First-principles data

Crystal; Space group; Functional; Unit cell volume (40 atoms) [Å³]; Volume per atom [Å³]
SnTaSr₂O₆; Fm3̄m; MACE-MPA-0 (machine-learned potential); 548.2; 13.70